Calculated properties

compound & symmetry & functional & remark & result \\
\hline
Sc5SbTe4 & Immm & r2SCAN meta-GGA & - & unit-cell volume 509.8 Å³; number of formula units Z 2 \\
pyrite-type PbO2 & Pa-3 & DFT-LDA & - & unit-cell volume 151.6 Å³; number of atoms in the cell 12; volume per atom 12.63 Å³ \\
monoclinic Fe$_2$Ni$_5$ & C2/c & r2SCAN meta-GGA & - & unit-cell volume 306.3 Å³; number of formula units Z 4 \\
CdSb-type ZnSb & - & DFT (PBEsol) & - & unit-cell volume 380.9 Å³; number of atoms in the cell 16; volume per atom 23.81 Å³ \\
SiGe2N4 & P21/m & DFT (PBEsol) & - & unit-cell volume 164.1 Å³; number of formula units Z 2 \\
monoclinic Cu$_8$Al$_2$Ge & C2/m & r2SCAN meta-GGA & - & unit-cell volume 269.7 Å³; number of atoms in the cell 22; volume per atom 12.26 Å³ \\
triclinic Ag$_{31}$Cu(SO$_4$)$_8$Te$_8$ & P1 & r2SCANh & - & unit-cell volume 1331 Å³; number of formula units Z 1 \\
monoclinic WO$_3$ & P2$_1$/c & DFT-LDA & - & unit-cell volume (16 atoms) 208.7 Å³ \\
monoclinic In$_2$SnI$_4$ & C2/m & DFT (PBEsol) & doubtful: the cell's symmetry or starting geometry may have kept it from a lower structure & unit-cell volume (14 atoms) 599.3 Å³ \\
tetragonal Na$_2$CdSnSe$_4$ & I$\bar{4}$ & MACE-MPA-0 (machine-learned potential) & - & unit-cell volume (Z = 2) 505.6 Å³ \\
rhombohedral La$_2$FeCoO$_6$ & R$\bar{3}$ & r2SCAN meta-GGA & - & unit-cell volume (hexagonal axes, 30 atoms) 344.3 Å³ \\
monoclinic Tl$_2$WO$_4$ & C2 & r2SCAN+rVV10 & - & unit-cell volume (28 atoms) 526.1 Å³ \\